Compound & Space group & Theory & Remark & Result \\
\hline
AlMn3Nb2 & P4/mmm & PBEsol & - & unit-cell volume (Z = 1) 80.67 Å³ \\
BiAu2Pd3 & P-3m1 & r2SCAN & - & cell volume 105.2 Å³; number of formula units Z 1 \\
Ga3AgLa2 & Cm & SevenNet-l3i5 (machine-learned potential) & - & cell volume (Z = 2) 290.5 Å³ \\
NbVLiO4 & P4322 & PBE+U & - & cell volume V 330.7 Å³; number of atoms in the cell 28; volume per atom 11.81 Å³ \\
BiFe2KAs & I4mm & WC & - & cell volume (10 atoms) 212.8 Å³ \\
Pd3Ti2Mg & P4/mmm & LDA & - & unit cell volume (6 atoms) 88.43 Å³ \\
ScCoBC & P4/nmm & r2SCAN & - & cell volume 85.60 Å³; number of atoms in the cell 8 \\
Sn2LaBaN3 & C2/m & r2SCAN & - & unit cell volume (28 atoms) 620.8 Å³ \\
PbKF3 & R3c & r²SCAN+rVV10 & - & unit-cell volume (hexagonal axes, 30 atoms) 556.8 Å³ \\
Cu2GeAs2 & I-42d & LDA & - & cell volume V 360.3 Å³; number of atoms in the cell 20 \\
NbN & Fm-3m & AM05 & - & unit cell volume (8 atoms) 85.50 Å³ \\
ZrCl2 & R3m & PBE & - & unit cell volume (hexagonal axes) 227.6 Å³; number of formula units Z 3; volume per atom 25.29 Å³ \\
Ni5Ru4 & I4/mmm & r2SCAN & - & volume of the conventional unit cell (18 atoms) 214.6 Å³; volume per atom 11.92 Å³ \\
GaBNSb & Pmn21 & PBEsol & - & unit cell volume (Z = 2) 117.3 Å³ \\
BaAgF6 & C2/m & OFR2 & - & cell volume V 231.4 Å³; number of formula units Z 2 \\
Hf2N & P42/mnm & PET-OMat-S (machine-learned potential) & - & volume of the unit cell (6 atoms) 93.16 Å³ \\
ordered Zr0.5Ti1.5BS & P3m1 & PBEsol & - & volume of the conventional unit cell 109.2 Å³; number of atoms in the cell 8; volume per atom 13.65 Å³ \\
La2SbO2 & I4/mmm & OFR2 & - & conventional cell volume (Z = 2) 223.1 Å³ \\
Mg2SiGeO6 & R3 & rigid-ion Morse (force field) & - & cell volume V (hexagonal axes, 30 atoms) 287.4 Å³ \\
CdZn5S4Te2 & Cm & MACE-MPA-0 (machine-learned potential) & - & cell volume 572.9 Å³; number of atoms in the cell 24 \\
VNF & Cmmm & PBEsol & not the ground state & unit cell volume 125.4 Å³; number of formula units Z 4 \\
Au6MnHf & C2/m & PET-OMat-S (machine-learned potential) & - & volume of the unit cell 284.7 Å³; number of formula units Z 2; volume per atom 17.79 Å³ \\
MoV2O8 & Cmm2 & r2SCAN & - & volume of the conventional unit cell 286.0 Å³; number of atoms in the cell 22 \\
hexagonal WSi2 & P6222 & r2SCAN & - & conventional cell volume (Z = 3) 120.1 Å³ \\